Simulation summary

Q: What does DFT-r2SCAN give for Ca₂Pd₂Bi in Immm, No. 71?
A: The mean ε2 of the transitions between bands from 800 to 2500 nm is 12.9, the mean absorption of a small sphere in water from 700 to 1350 nm is 6.5 μm² per μm³ and the mean absorption of a small sphere in water from 400 to 700 nm is 19.7 μm² per μm³.

Q: What does r2SCAN+rVV10 give for AlHf3S6 in C2/m?
A: The mean ε2 of the transitions between bands from 800 to 2500 nm is 13.0, the mean absorption of a small sphere in water from 700 to 1350 nm is 15.2 μm² per μm³ and the mean absorption of a small sphere in water from 400 to 700 nm is 13.9 μm² per μm³.